Compound  Symmetry  Method  Result
I4/mcm Hf$_{2}$Ge(211)/P4/nmm Ta$_{2}$Se(001) interface  -  r2SCAN+rVV10  work of separation 1.03 J/m²; shortest distance across 2.57 Å; contact potential 0.54 eV
Hf$_{2}$Co$_{2}$Si  Cmmm, No. 65  r2SCAN + SOC  magnetic anisotropy constant 1.02 MJ/m³; magnetic anisotropy energy 0.25 meV per magnetic atom